Calculated properties

| Crystal | Symmetry | Case | Functional | Result |
|---|---|---|---|---|
| Ta6Mo5Mn | Immm | (101) surface, ending in 2 Ta over 2 Mo, 2 Ta and 2 Mo | r²SCAN | WF 4.09 eV |
| Hf2ZrRh | P4/mmm | +1.6% uniaxial strain along [110], other dimensions held | optB88-vdW | DOS within ~0.2 eV of EF 0.961 states/eV per atom; mean Fermi speed 3.452 10⁵ m/s; energy relative to the unstrained structure 3.296 meV atom⁻¹; axial stress under uniaxial loading (tensile positive) 3.142 GPa |